(As4S5)(S8)3 (P1); HSE06; calculated band gap: 3.13 eV
BiCu2InSe4 (I-42m); r2SCAN+rVV10; gap slope with pressure: -4.1 meV/GPa; calculated gap slope with log volume: 0.25 eV; calculated least direct gap slope with log volume: -0.50 eV; hydrostatic bulk modulus: 60.5 GPa